First-principles data

formula; space group; theory; remark; result
H2In2SeTe; P-6m2, No. 187; DFT (LDA); -; unit cell volume (Z = 1) 101.8 Å³
CuS2Sb; C2/c, No. 15; r²SCAN+rVV10; -; "volume of the unit cell 818.9 Å³; number of formula units Z 8; volume per atom 25.59 Å³"
α-O5V2; -; PET-OMAD-S+D3(BJ) (machine-learned potential); doubtful: it relaxed to a cell whose proportions differ from the given one's by over 8%; "unit cell volume (Z = 2) 170.0 Å³; volume per atom 12.14 Å³"
AlGa3N2Sb2; Cm, No. 8; rev-vdW-DF2; -; volume of the unit cell (16 atoms) 299.9 Å³
Mg3STe2; Imm2, No. 44; DFT-PBEsol; -; "unit cell volume 351.3 Å³; number of atoms in the cell 12; volume per atom 29.28 Å³"
Ti2ReIr2CoAl2; P-4m2; hybrid DFT (HSE06); doubtful; "conventional cell volume (Z = 1) 111.2 Å³; volume per atom 13.90 Å³"
CaHfNa2O4; Cm, No. 8; DFT (r2SCAN); -; "conventional cell volume (16 atoms) 202.6 Å³; volume per atom 12.66 Å³"
As3AuPd4Sr2; P-4m2, No. 115; DFT (r2SCAN); -; unit-cell volume (10 atoms) 202.9 Å³
Br6ClCs; R-3m, No. 166; DFT-PBEsol; -; "volume of the unit cell (hexagonal axes) 867.5 Å³; number of formula units Z 3"
Sr2RhPd3In4; P-4m2; DFT (r2SCAN); -; unit cell volume (Z = 1) 231.1 Å³
GdAuOSe; P4/nmm; hybrid DFT (HSE06); -; unit-cell volume (Z = 2) 148.7 Å³
Sr3HfTiO7; I4mm; PET-OMAD-S (machine-learned potential); -; "volume of the conventional unit cell 327.2 Å³; number of atoms in the cell 24"
HfZrSn2S8; I-4m2; GAM; -; cell volume V (24 atoms) 577.6 Å³
α-MoTe2; -; r²SCAN+D4; -; "cell volume 155.3 Å³; number of atoms in the cell 6; volume per atom 25.88 Å³"
Pd4ZnZr5; P4/mmm, No. 123; DFT (r2SCAN); -; unit-cell volume (Z = 1) 185.1 Å³
As2S6TiTl2; P-3, No. 147; MACE-MPA-0 (machine-learned potential); -; volume of the unit cell (Z = 1) 281.2 Å³
Ni4Pd3Pt; I4/mmm, No. 139; EAM (force field); -; "unit-cell volume 206.8 Å³; number of atoms in the cell 16; volume per atom 12.92 Å³"
K2RbTlCd2Si2S8; P222; SevenNet-l3i5+D3(BJ) (machine-learned potential); -; "unit cell volume (16 atoms) 389.5 Å³; volume per atom 24.34 Å³"
C6H6N4O3Pb; P21/c; r²SCAN+rVV10; -; cell volume (Z = 4) 811.2 Å³
Pb2S3Tl2; C2/m, No. 12; DFT (LDA); -; volume of the conventional unit cell (14 atoms) 363.9 Å³
GeO2; C2/m, No. 12; hybrid DFT (HSE06); -; "unit cell volume 1574 Å³; number of atoms in the cell 72"
CdO3Sb; R3, No. 146; DFT (r2SCAN); -; "unit cell volume (hexagonal axes) 405.7 Å³; number of formula units Z 6; volume per atom 13.52 Å³"
Ce3Cs3Se8Th; R-3m, No. 166; r²SCAN+rVV10; -; "unit cell volume (hexagonal axes) 1666 Å³; number of atoms in the cell 45"
PtSi53; R3m; DFT (r2SCAN); -; volume of the conventional unit cell (hexagonal axes, Z = 3) 3263 Å³
AgCuO2; P21/c; DFT (r2SCAN); -; cell volume (8 atoms) 92.56 Å³
O3SiSr; Pm-3m, No. 221; DFT-PBEsol; -; cell volume (5 atoms) 48.75 Å³
F6LuY; P-1, No. 2; DFT (r2SCAN); -; "unit-cell volume 207.5 Å³; number of formula units Z 2"
IrNbNi4; F-43m, No. 216; PET-OMat-S (machine-learned potential); -; unit cell volume (24 atoms) 295.1 Å³
Al4Mo3Nb; I4mm, No. 107; r²SCAN+SOC; -; cell volume (16 atoms) 251.4 Å³
DySiZn; P-6m2, No. 187; hybrid DFT (HSE06); -; "cell volume V (Z = 1) 59.25 Å³; volume per atom 19.75 Å³"
Au2CoInNi; P3m1, No. 156; DFT-PBEsol; -; "unit-cell volume (Z = 1) 83.67 Å³; volume per atom 16.73 Å³"
BLa3Pb; Pm-3m, No. 221; DFT (r2SCAN); -; "conventional cell volume (5 atoms) 153.0 Å³; volume per atom 30.60 Å³"